DFT results

At the r²SCAN with HSE06 band edges level, Sc on the Sb site (Sc_{Sb}) in double perovskite ScCa2SbO6 (remark: further charges may be stable) shows a ZPL energy for electron capture by the -1 charge state of 4.28 eV, a d_FC (electron capture, initial charge state -1) of 1.08 eV, a mean energy of the phonons coupled to electron capture by a center of charge -1 of 59 meV, a HR factor S, lower limit (e⁻ capture, charge state -1) of 18.5, a classical activation energy for non-radiative electron capture by a centre of charge -1 of 2.35 eV and a vertical emission energy for radiative electron capture by the -1 state of 3.20 eV.
According to HSE06+D3(BJ), Sn3S5Se in Cm has a calculated lowest direct bandgap of 2.038 eV, a Voigt–Reuss–Hill shear modulus of 26.72 GPa, an E_VRH of 66.15 GPa and a ν_H of 0.238.
According to r²SCAN with spin–orbit coupling, AgLaBaTe2Se in Cmcm, No. 63 has a S (undoped, τ ∝ 1/DOS, 600 K) of -404 μV K⁻¹ and a S (undoped, τ ∝ 1/DOS, 900 K) of -357 μV K⁻¹.
At the r2SCAN level, RhNiY2 in Amm2, No. 38 shows an imaginary part of the interband dielectric function at 0.5 eV of 36, an imaginary part of the interband dielectric function at 0.75 eV of 16, an imaginary part of the interband dielectric function at 1 eV of 26, an imaginary part of the interband dielectric function at 1.25 eV of 31, an imaginary part of the interband dielectric function at 1.5 eV of 29 and an imaginary part of the interband dielectric function at 2 eV of 25.
At the r2SCAN level, AlGa3La2 in Fmmm, No. 69 shows an incompressibility of 71 GPa.
At the r2SCAN level, CeMnH5 in Cmcm shows a Re ε_r at 633 nm wavelength of 6.1 and a dielectric loss factor ε″ at 633 nm wavelength of 2.9.
At the r²SCAN with HSE06 band edges level, interstitial O (O_{i}) in TiBi12O20 in I23, No. 197 (in the growth limit that most favours this defect) (remark: further charges may be stable) shows a formation energy (charge +1, Fermi level at VBM) of 1.43 eV, a formation energy (charge 0, Fermi level at VBM) of 2.25 eV, a formation energy (charge -1, Fermi level at VBM) of 3.78 eV and a formation energy (charge -2, Fermi level at VBM) of 5.17 eV.
According to PET-OMAD-S (machine-learned potential), ZnHg4S5 in I-4m2, No. 119 (+0.5% [100] uniaxial strain) (remark: without LO-TO splitting) has a highest phonon wavenumber at q = 0 (without LO–TO splitting) of 280 cm-1.